Computed values

When the Ba-Sn-Bi compound Ba2Sn8Bi (space group P-1, triclinic) is calculated with r2SCAN meta-GGA, the bulk modulus is 39 GPa.